Simulation summary

HfMo2Se6 (space group P-3m1) | rev-vdW-DF2 | cell volume V 192.6 Å³ | number of atoms in the cell 9
lithium beryllium phosphate (space group P6_422) | r²SCAN+rVV10 | conventional cell volume 222.6 Å³ | number of formula units Z 3
Li2Ba5W3O15 (space group P63mc) | r2SCAN meta-GGA | unit-cell volume (50 atoms) 685.0 Å³
Sr2MoCrO6 (space group P4/mmm) | DFT-LDA (remark: not the ground state) | cell volume (Z = 1) 114.2 Å³
Au3Cs2Sn2 (space group P2_1/c) | r2SCAN meta-GGA | cell volume 499.0 Å³ | number of atoms in the cell 14 | volume per atom 35.64 Å³
BiTe3 (space group R3m) | DFT (PBEsol) | cell volume (hexagonal axes) 375.1 Å³ | number of atoms in the cell 12 | volume per atom 31.25 Å³
Br2OSi (space group I-4) | r2SCAN meta-GGA | cell volume 1004 Å³ | number of formula units Z 8 | volume per atom 31.37 Å³
Ti2Fe2In (space group P4/mbm) | DFT (PBEsol) | unit cell volume (10 atoms) 146.3 Å³